Computed values

When Ba₂MgBi₂ (space group Cmc2₁, orthorhombic) (at 600 K) is calculated with r²SCAN+rVV10, the third- to second-order force ratio F_3/F_2 in percent at classical thermal displacements is 27, the four-phonon percentage of the total scattering rate of heat-carrying phonons is 12 and the Wigner coherence term as a percentage of total κ_L is 11. We ran r²SCAN+U on WMo₂O₆ (space group P4₂/mnm, tetragonal) (at 300 K) and found that its third- to second-order force ratio F_3/F_2 in percent at classical thermal displacements is 15, its four-phonon percentage of the total scattering rate of heat-carrying phonons is 3 and its Wigner coherence term as a percentage of total κ_L is 1.